Q: What does r2SCAN with HSE06 band edges give for an antimony atom occupying a germanium lattice site (Sb(Ge)) in Ag2HgGeS4 in I-42m (growth conditions giving the lowest defect formation energy)?
A: The defect formation energy with E_F halfway between the VBM and CBM is 0.40 eV.